Computed values

| crystal | symmetry | functional | volume [Å³/atom] |
|---|---|---|---|
| As$_{3}$GaN$_{4}$ | P3m1, No. 156 | HISS | 13.6 |